First-principles data

[SevenNet-0 (machine-learned potential)] Ti4CuNiAl6 (space group P-3m1): unit cell volume = 181.5 Å³, number of atoms in the cell = 12
[DFT-LDA] ZrAlB4 (zirconium aluminum boride) (space group Pmmm, No. 47): unit cell volume = 54.33 Å³, number of formula units Z = 1
[rigid-ion Morse (force field)] ScAlO3 (scandium aluminum oxide) (space group P21/m, No. 11): unit cell volume = 116.2 Å³, number of formula units Z = 2, volume per atom = 11.62 Å³
[DFT (PBEsol)] BaSr intermetallic (space group Cmmm, No. 65): cell volume = 217.8 Å³, number of formula units Z = 2, volume per atom = 54.45 Å³
[EAM (force field)] Zr2Co2Pd intermetallic (space group Immm, No. 71): volume of the unit cell = 165.3 Å³, number of atoms in the cell = 10, volume per atom = 16.53 Å³
[DFT (PBEsol)] Ni4Pd2InSn intermetallic (space group Amm2, No. 38): volume of the conventional unit cell (16 atoms) = 217.3 Å³
[GFN1-xTB (tight binding)] ordered Ge0.75Si0.25 (space group R3m, No. 160): cell volume (hexagonal axes) = 284.8 Å³, number of atoms in the cell = 12, volume per atom = 23.74 Å³
[HISS] Ga2Al3As5 (gallium aluminum arsenide) (space group I-4m2, No. 119): unit cell volume = 451.3 Å³, number of formula units Z = 2, volume per atom = 22.57 Å³
[PET-OMAD-S (machine-learned potential)] LaScN2 (lanthanum scandium nitride) (space group Cmmm, No. 65): cell volume = 355.1 Å³, number of atoms in the cell = 24, volume per atom = 14.80 Å³
[r2SCAN+rVV10] Ba3CrS5 (barium chromium sulfide) (space group P63/mcm, No. 193): volume of the unit cell = 439.6 Å³, number of atoms in the cell = 18
[SCAN] Ta2Cr intermetallic (space group I4/mmm, No. 139): unit cell volume (Z = 2) = 93.26 Å³, volume per atom = 15.54 Å³
[DFT (PBEsol)] Pd5CaSe (space group P4/mmm): volume of the unit cell (7 atoms) = 116.1 Å³
[r2SCAN+rVV10] GaCu2BS4 (space group I-42m, No. 121): conventional cell volume (16 atoms) = 256.8 Å³
[revPBE+D3(BJ)] tetragonal CsAuI3 perovskite (space group I4/mmm): unit-cell volume (Z = 4) = 832.4 Å³
[HSEsol] BaPdHgIn intermetallic (space group R3m, No. 160): unit cell volume (hexagonal axes) = 336.6 Å³, number of atoms in the cell = 12
[DFT (r2SCAN)] Au7Cu2 (space group P-31m): volume of the unit cell (9 atoms) = 147.4 Å³